| Crystal | Symmetry | Functional | Result |
|---|---|---|---|
| MgTe | F-43m | LAK | unit cell volume (8 atoms) 277.0 Å³ |
| Cu2K6IBr3 | C2 | r²SCAN | unit cell volume 919.9 Å³; number of atoms in the cell 24; volume per atom 38.33 Å³ |
| RbGeAs | R3m | r2SCAN+rVV10 | unit cell volume (hexagonal axes) 256.4 Å³; number of formula units Z 3 |
| FePt | R-3m | PET-OMat-S (machine-learned potential) | unit cell volume (hexagonal axes, Z = 3) 80.22 Å³ |
| Pb5SnTe6 | C2/m | N12 | unit cell volume 809.3 Å³; number of atoms in the cell 24; volume per atom 33.72 Å³ |
| AuMg2LuO4 | P-3m1 | HSEsol | unit cell volume (8 atoms) 106.6 Å³; volume per atom 13.32 Å³ |
| HgHf2 | I4/mmm | AM05 | unit cell volume 123.3 Å³; number of atoms in the cell 6 |
| tetragonal Na3SbS4 | P-421c | HSE06 | unit cell volume (16 atoms) 378.6 Å³ |
| TiWO4 | Pmn21 | r²SCAN | unit cell volume 130.3 Å³; number of atoms in the cell 12; volume per atom 10.86 Å³ |
| MgO | - | PBEsol | unit cell volume 75.92 Å³; number of atoms in the cell 8 |
| BaSrPt2Ga2Sn4 | Amm2 | HSE06 | unit cell volume 493.7 Å³; number of formula units Z 2 |
| ZnMnO2 | P-4m2 | vdW-DF-cx | unit cell volume 49.96 Å³; number of formula units Z 1 |
| Sb2TeSe2 | R3m | optB86b-vdW | unit cell volume (hexagonal axes) 433.5 Å³; number of atoms in the cell 15 |
| C15H12AgN3O3S | P-1 | r2SCAN+rVV10 | unit cell volume 704.9 Å³; number of atoms in the cell 70 |
| Mg2GeO4 | Imma | HSE06 | unit cell volume 574.0 Å³; number of formula units Z 8 |
| SnIn2ZnN4 | Pmm2 | r²SCAN | unit cell volume (8 atoms) 116.8 Å³; volume per atom 14.60 Å³ |